Simulation summary

Formula  Symmetry  Functional  Result
SiO2  I41/amd  rev-vdW-DF2  volume of the unit cell 105.2 Å³; number of formula units Z 4
Ag2BaSiSe4  #121  r²SCAN  volume of the unit cell (16 atoms) 420.6 Å³
C14H15NO2S  #2  r2SCAN+rVV10  volume of the unit cell 616.4 Å³; number of atoms in the cell 66
Ca-Ag-Ga-Al compound CaAgGaAl2  #107  PBEsol  volume of the unit cell 196.2 Å³; number of atoms in the cell 10
Ir3Si  I4/mcm  rSCAN  volume of the unit cell (Z = 4) 220.8 Å³
chromium nickel phosphide (CrNiP)  #189  r²SCAN  volume of the unit cell (9 atoms) 107.5 Å³
Ba2AgO2I  #166  optPBE-vdW  volume of the unit cell (hexagonal axes) 527.9 Å³; number of formula units Z 3; volume per atom 29.33 Å³
silver vanadium fluoride (Ag6V2F9)  #15  r²SCAN  volume of the unit cell (Z = 4) 956.1 Å³; volume per atom 14.06 Å³
yttrium silicide (Y5Si4)  #62  r²SCAN  volume of the unit cell 850.7 Å³; number of atoms in the cell 36
copper bromide (CuBr)  #164  r2SCAN+rVV10  volume of the unit cell 86.64 Å³; number of formula units Z 2
C10H9NO4  #2  r2SCAN+rVV10  volume of the unit cell (Z = 2) 439.2 Å³
Ba2SeH2  #139  PET-MAD-S 1.6 (machine-learned potential)  volume of the unit cell (10 atoms) 241.6 Å³
lithium scandium selenide (LiSc4Se5)  #166  r2SCAN+rVV10  volume of the unit cell (hexagonal axes) 605.1 Å³; number of atoms in the cell 30
GaAl6As5Sb2  #160  PET-MAD-S 1.6 (machine-learned potential)  volume of the unit cell (hexagonal axes, 42 atoms) 1037 Å³; volume per atom 24.70 Å³
zinc manganese oxide (ZnMnO3)  #148  r2SCAN+U  volume of the unit cell (hexagonal axes, 30 atoms) 293.1 Å³
YHI2  #160  r2SCAN+rVV10  volume of the unit cell (hexagonal axes, 12 atoms) 318.5 Å³